Calculated properties

orthorhombic Y2TiO5 (space group Pnma), (001) surface, ending in O over Y, from the bulk band edges by hybrid DFT (HSE06) => surface ionization energy 6.83 eV
C10H10Cl2N6O2Zn (space group P21/m) by r²SCAN+rVV10 => energy above hull 194 meV/atom, cohesive energy 4.80 eV/atom, density 1.93 g/cm³
columbite-type zinc metavanadate, (010)-oriented surface, terminated by 2 O over 4 O, from the bulk band edges by hybrid DFT (HSE06) => surface electron affinity 5.85 eV
La3O3S (space group R-3) by GW (G0W0 from r²SCAN) => computed least direct gap 1.32 eV, quasiparticle weight at valence top 0.69, quasiparticle weight at conduction bottom 0.75, computed band gap with spin-orbit coupling 1.14 eV, computed least direct gap with spin-orbit coupling 1.33 eV